First-principles data

r2SCAN predicts that glassy Ge₃₀Sb₁₆Te₄₈Se₆ (at.%) (remark: a learned potential made the glass) has a total dielectric constant (electronic + ionic) of 34.242.
r2SCAN predicts that amorphous Sn67Ga12W11Zn10 oxide (remark: a learned potential made the glass) has a total dielectric constant (electronic + ionic) of 15.767.
r2SCAN predicts that glassy Si₀.₅Al₀.₃₅Sr₀.₁₅O₁.₄₁N₀.₁₇ (remark: a learned potential made the glass) has a total dielectric constant (electronic + ionic) of 7.050.
r2SCAN predicts that glassy (Al₂O₃)₀.₄₈₃(Sc₂O₃)₀.₁₈₃(SiO₂)₀.₃₃₃ (remark: a learned potential made the glass) has a total dielectric constant (electronic + ionic) of 8.405.